First-principles data

When monoclinic Cu6PtPd5 (C2/m, monoclinic) is calculated with r2SCAN meta-GGA, the states at the Fermi level per eV per atom of its element (Pd 4d) is 0.56, the states at the Fermi level per eV per atom of its element (Pt 5d) is 0.67 and the states at the Fermi level per eV per atom of its element (Cu 3d) is 0.097.

When hole-type charge carriers in rhombohedral ordered Ga0.5Al0.5F3 (R-3, rhombohedral) is calculated with HSE06 with spin–orbit coupling (remark: The holes are so heavy that they may hop rather than move in bands, which the calculation assumes), the Seebeck coefficient at 600 K (doping 1e+18 per cm³) is 898 μV/K, the Seebeck coefficient at 600 K (doping 1e+19 per cm³) is 700 μV/K, the Seebeck coefficient at 600 K (doping 1e+20 per cm³) is 502 μV/K and the Seebeck coefficient at 600 K (doping 1e+21 per cm³) is 303 μV/K.

We ran r2SCAN+rVV10 shifted to the HSE06 gap on monoclinic TlRbSiSeS2 (C2/m, monoclinic) and found that its refractive index at long wavelengths is 2.27, its electronic permittivity is 5.14, its refractive index at 589 nm is 2.41, its birefringence at long wavelengths is 0.120, its birefringence at 589 nm is 0.155 and its Abbe number is 11.

When orthorhombic SbTeO3Cl (Pnma, orthorhombic) is calculated with r2SCAN+rVV10, the electron mass within layers is 0.95 m_e, the electron density of states mass is 2.8 m_e, the effective density of conduction states at 300 K is 1.2e+20 per cm³, the distance to the next conduction band is 0.00 eV, the hole mass is 2.1 m_e and the hole mass within layers is 4.0 m_e.

When VGe2 (P6222) is calculated with DFT (PBEsol), the lowest optical phonon at the zone centre (negative if imaginary) is 108.4 cm⁻¹.

We ran r2SCAN meta-GGA on cubic Mg23La6N (Fm-3m, cubic) and found that its shear modulus is 26.1 GPa, its Young's modulus is 64.6 GPa, its Poisson ratio is 0.24, its density is 3.07 g/cm³, its hydrostatic bulk modulus is 41.4 GPa and its universal anisotropy index is 0.45.

When the orthorhombic Ca3As4 (010) surface (Fdd2, orthorhombic) is calculated with r2SCAN+rVV10, the surface ionization energy is 3.78 eV.

When Hf3CoAl3Si2 (P-62m) is calculated with r2SCAN meta-GGA, the nearest neighbours (Co–Al) is 2.48 Å, the nearest neighbours (Al–Si) is 2.57 Å and the nearest neighbours (Hf–Co) is 2.61 Å.